DFT results

ZrTe in P-6m2 by G₀W₀@r2SCAN → hot-electron lifetime at 2 eV (G0W0) 6.8 fs, λ$_{IMFP}$ of electrons at an energy of 2 eV (G0W0) 2.8 nm, λ$_{IMFP}$ of electrons at an energy of 5 eV (G0W0) 1.0 nm, quasihole lifetime at 2 eV from one-shot GW 7.2 fs, hole IMFP at 2 eV (G0W0) 2.8 nm
NbPd2 in Immm by G₀W₀@r2SCAN → hot-electron lifetime at 2 eV (G0W0) 6.2 fs, λ$_{IMFP}$ of electrons at an energy of 2 eV (G0W0) 2.4 nm, λ$_{IMFP}$ of electrons at an energy of 5 eV (G0W0) 1.5 nm, quasihole lifetime at 2 eV from one-shot GW 8.8 fs, hole IMFP at 2 eV (G0W0) 2.3 nm
IrBaLi$_{2}$ in Cmcm, start: r²SCAN by G₀W₀@r2SCAN → hot-electron lifetime at 2 eV (G0W0) 3.4 fs, λ$_{IMFP}$ of electrons at an energy of 2 eV (G0W0) 1.3 nm, quasihole lifetime at 2 eV from one-shot GW 3.2 fs, hole IMFP at 2 eV (G0W0) 0.4 nm, λ$_{IMFP}$ of electrons at an energy of 5 eV (G0W0) 0.5 nm
CrB-type VB in Cmcm by G₀W₀@r2SCAN → hot-electron lifetime at 2 eV (G0W0) 8.3 fs, λ$_{IMFP}$ of electrons at an energy of 2 eV (G0W0) 2.1 nm, λ$_{IMFP}$ of electrons at an energy of 5 eV (G0W0) 0.5 nm, quasihole lifetime at 2 eV from one-shot GW 10.2 fs, hole IMFP at 2 eV (G0W0) 2.51 nm